Calculated properties

Compound & Space group & Theory & Result \\
\hline
CaPdZn & C2/m, no. 12 & DFT (r2SCAN) & states at the Fermi level per eV per atom of its element (Ca 3d) 0.35; states at the Fermi level per eV per atom of its element (Pd 4d) 0.14; states at the Fermi level per eV per atom of its element (Zn 3d) 0.006 \\
SnSbSe$_3$ & P2$_1$/m, no. 11 & r2SCAN+rVV10 & states at the Fermi level per eV per atom of its element (Sn 5s) 0.50; states at the Fermi level per eV per atom of its element (Sn 5p) 0.067; states at the Fermi level per eV per atom of its element (Sb 5s) 0.13; states at the Fermi level per eV per atom of its element (Sb 5p) 0.13; states at the Fermi level per eV per atom of its element (Se 4p) 0.48 \\
La$_4$ZnIn$_2$ & R$\bar{3}$m, no. 166 & DFT (r2SCAN) & states at the Fermi level per eV per atom of its element (La 5d) 0.88; states at the Fermi level per eV per atom of its element (La 4f) 0.064; states at the Fermi level per eV per atom of its element (Zn 3d) 0.004; states at the Fermi level per eV per atom of its element (In 5s) 0.016; states at the Fermi level per eV per atom of its element (In 5p) 0.51 \\
Sc$_2$Zn$_2$Al & P4/mbm, no. 127 & DFT (r2SCAN) & states at the Fermi level per eV per atom of its element (Sc 3d) 1.04; states at the Fermi level per eV per atom of its element (Zn 3d) 0.017; states at the Fermi level per eV per atom of its element (Al 3p) 0.41 \\
MgCrIr2 & P4/mmm & DFT (r2SCAN) & states at the Fermi level per eV per atom of its element (Cr 3d) 0.36; states at the Fermi level per eV per atom of its element (Ir 5d) 0.24 \\
Ra$_3$MnN$_3$ & P6$_3$/m, no. 176 & r2SCAN+rVV10 & states at the Fermi level per eV per atom of its element (Ra 6d) 0.097; states at the Fermi level per eV per atom of its element (Mn 3d) 0.80; states at the Fermi level per eV per atom of its element (N 2p) 0.23 \\
K2MnS3 & Cmcm & r2SCAN+rVV10 & states at the Fermi level per eV per atom of its element (Mn 3d) 0.11; states at the Fermi level per eV per atom of its element (S 3p) 0.081 \\
Ba$_2$Ag$_4$SbAs$_3$ & P$\bar{4}$m2, no. 115 & DFT (r2SCAN) & states at the Fermi level per eV per atom of its element (Ba 5d) 0.18; states at the Fermi level per eV per atom of its element (Ag 4d) 0.10; states at the Fermi level per eV per atom of its element (Sb 5s) 0.043; states at the Fermi level per eV per atom of its element (Sb 5p) 0.51; states at the Fermi level per eV per atom of its element (As 4s) 0.020; states at the Fermi level per eV per atom of its element (As 4p) 0.53 \\
Sr2ScPt4Zn3 & P-4m2 & DFT (r2SCAN) & states at the Fermi level per eV per atom of its element (Sr 4d) 0.47; states at the Fermi level per eV per atom of its element (Sc 3d) 1.13; states at the Fermi level per eV per atom of its element (Pt 5d) 0.16; states at the Fermi level per eV per atom of its element (Zn 3d) 0.010 \\
CrIr5P & P4/mmm & DFT (r2SCAN) & states at the Fermi level per eV per atom of its element (Cr 3d) 0.70; states at the Fermi level per eV per atom of its element (Ir 5d) 0.51; states at the Fermi level per eV per atom of its element (P 3p) 0.089 \\
La$_2$YCu$_9$ & R$\bar{3}$m, no. 166 & DFT (r2SCAN) & states at the Fermi level per eV per atom of its element (La 5d) 1.19; states at the Fermi level per eV per atom of its element (La 4f) 0.16; states at the Fermi level per eV per atom of its element (Y 4d) 1.28; states at the Fermi level per eV per atom of its element (Cu 3d) 0.12 \\
HfTiW$_4$ & F$\bar{4}$3m, no. 216 & DFT (r2SCAN) & states at the Fermi level per eV per atom of its element (Hf 5d) 0.22; states at the Fermi level per eV per atom of its element (Ti 3d) 0.35; states at the Fermi level per eV per atom of its element (W 5d) 0.33 \\
Ba$_3$La$_3$YTe$_8$ & R$\bar{3}$m, no. 166 & r2SCAN+rVV10 & states at the Fermi level per eV per atom of its element (Ba 5d) 0.47; states at the Fermi level per eV per atom of its element (La 5d) 0.88; states at the Fermi level per eV per atom of its element (La 4f) 0.11; states at the Fermi level per eV per atom of its element (Y 4d) 0.33; states at the Fermi level per eV per atom of its element (Te 5s) 0.002; states at the Fermi level per eV per atom of its element (Te 5p) 0.043 \\
Ti5Ru6Sb & Immm & DFT (r2SCAN) & states at the Fermi level per eV per atom of its element (Ti 3d) 0.39; states at the Fermi level per eV per atom of its element (Ru 4d) 0.13; states at the Fermi level per eV per atom of its element (Sb 5s) 0.005; states at the Fermi level per eV per atom of its element (Sb 5p) 0.009 \\
Cs$_5$V$_2$Cl$_{12}$ & P$\bar{1}$, no. 2 & r2SCAN+U+rVV10 & states at the Fermi level per eV per atom of its element (V 3d) 2.12; states at the Fermi level per eV per atom of its element (Cl 3p) 0.16 \\
Ti6BP2 & P-62m & DFT (r2SCAN) & states at the Fermi level per eV per atom of its element (Ti 3d) 0.40; states at the Fermi level per eV per atom of its element (B 2p) 0.033; states at the Fermi level per eV per atom of its element (P 3p) 0.038 \\
Zr$_4$Co$_2$Ga$_5$ & P2/m, no. 10 & DFT (r2SCAN) & states at the Fermi level per eV per atom of its element (Zr 4d) 0.60; states at the Fermi level per eV per atom of its element (Co 3d) 0.41; states at the Fermi level per eV per atom of its element (Ga 4s) 0.027; states at the Fermi level per eV per atom of its element (Ga 4p) 0.25 \\
ScMgNiRu & F$\bar{4}$3m, no. 216 & DFT (r2SCAN) & states at the Fermi level per eV per atom of its element (Sc 3d) 0.40; states at the Fermi level per eV per atom of its element (Ni 3d) 0.46; states at the Fermi level per eV per atom of its element (Ru 4d) 0.76 \\
Ta$_5$Cr$_4$Al & P4/mmm, no. 123 & DFT (r2SCAN) & states at the Fermi level per eV per atom of its element (Ta 5d) 0.32; states at the Fermi level per eV per atom of its element (Cr 3d) 0.67; states at the Fermi level per eV per atom of its element (Al 3p) 0.080 \\
Cu$_3$ZnNi$_4$O$_{12}$ & Im$\bar{3}$, no. 204 & r2SCAN+U & states at the Fermi level per eV per atom of its element (Cu 3d) 0.054; states at the Fermi level per eV per atom of its element (Zn 3d) 0.005; states at the Fermi level per eV per atom of its element (Ni 3d) 0.21; states at the Fermi level per eV per atom of its element (O 2p) 0.21 \\
Sr$_2$Ag$_6$Zn & P$\bar{3}$m1, no. 164 & DFT (r2SCAN) & states at the Fermi level per eV per atom of its element (Sr 4d) 0.50; states at the Fermi level per eV per atom of its element (Ag 4d) 0.034; states at the Fermi level per eV per atom of its element (Zn 3d) 0.004 \\
Y$_4$RhTe$_3$ & P2/c, no. 13 & r2SCAN+rVV10 & states at the Fermi level per eV per atom of its element (Y 4d) 0.83; states at the Fermi level per eV per atom of its element (Rh 4d) 0.14; states at the Fermi level per eV per atom of its element (Te 5s) 0.006; states at the Fermi level per eV per atom of its element (Te 5p) 0.084 \\
La$_2$CoIn & P4/mmm, no. 123 & DFT (r2SCAN) & states at the Fermi level per eV per atom of its element (La 5d) 0.68; states at the Fermi level per eV per atom of its element (La 4f) 0.088; states at the Fermi level per eV per atom of its element (Co 3d) 0.20; states at the Fermi level per eV per atom of its element (In 5s) 0.029; states at the Fermi level per eV per atom of its element (In 5p) 0.44 \\
Y$_2$Rh$_5$Ga$_4$ & Fmmm, no. 69 & DFT (r2SCAN) & states at the Fermi level per eV per atom of its element (Y 4d) 0.47; states at the Fermi level per eV per atom of its element (Rh 4d) 0.43; states at the Fermi level per eV per atom of its element (Ga 4s) 0.044; states at the Fermi level per eV per atom of its element (Ga 4p) 0.32 \\
Sr$_5$Ga$_2$Bi$_6$ & Pbam, no. 55 & r2SCAN+rVV10 & states at the Fermi level per eV per atom of its element (Sr 4d) 0.034; states at the Fermi level per eV per atom of its element (Ga 4s) 0.032; states at the Fermi level per eV per atom of its element (Ga 4p) 0.021; states at the Fermi level per eV per atom of its element (Bi 6s) 0.004; states at the Fermi level per eV per atom of its element (Bi 6p) 0.10 \\
CaY$_3$Pt$_8$ & P3m1, no. 156 & DFT (r2SCAN) & states at the Fermi level per eV per atom of its element (Ca 3d) 0.24; states at the Fermi level per eV per atom of its element (Y 4d) 0.56; states at the Fermi level per eV per atom of its element (Pt 5d) 0.36 \\
Pd$_7$InBi$_2$ & I4/mmm, no. 139 & DFT (r2SCAN) & states at the Fermi level per eV per atom of its element (Pd 4d) 0.16; states at the Fermi level per eV per atom of its element (In 5s) 0.11; states at the Fermi level per eV per atom of its element (In 5p) 0.26; states at the Fermi level per eV per atom of its element (Bi 6s) 0.036; states at the Fermi level per eV per atom of its element (Bi 6p) 0.41 \\
TiTaMnCo & P4mm & DFT (r2SCAN) & states at the Fermi level per eV per atom of its element (Ti 3d) 0.64; states at the Fermi level per eV per atom of its element (Ta 5d) 0.58; states at the Fermi level per eV per atom of its element (Mn 3d) 0.41; states at the Fermi level per eV per atom of its element (Co 3d) 0.32 \\
SrCeZn$_4$ & Imm2, no. 44 & DFT (r2SCAN) & states at the Fermi level per eV per atom of its element (Sr 4d) 0.78; states at the Fermi level per eV per atom of its element (Ce 5d) 1.32; states at the Fermi level per eV per atom of its element (Ce 4f) 0.70; states at the Fermi level per eV per atom of its element (Zn 3d) 0.008 \\
Ca$_3$Ag$_3$Au$_2$ & P$\bar{6}$2m, no. 189 & DFT (r2SCAN) & states at the Fermi level per eV per atom of its element (Ca 3d) 0.30; states at the Fermi level per eV per atom of its element (Ag 4d) 0.026; states at the Fermi level per eV per atom of its element (Au 5d) 0.035 \\
LaMg$_{10}$Zn$_2$ & Fmmm, no. 69 & DFT (r2SCAN) & states at the Fermi level per eV per atom of its element (La 5d) 1.05; states at the Fermi level per eV per atom of its element (La 4f) 0.087; states at the Fermi level per eV per atom of its element (Zn 3d) 0.004 \\
Ga$_2$TaNb$_2$S$_6$ & R32, no. 155 & r2SCAN+rVV10 & states at the Fermi level per eV per atom of its element (Ga 4s) 0.027; states at the Fermi level per eV per atom of its element (Ga 4p) 0.049; states at the Fermi level per eV per atom of its element (Ta 5d) 0.57; states at the Fermi level per eV per atom of its element (Nb 4d) 0.74; states at the Fermi level per eV per atom of its element (S 3p) 0.069 \\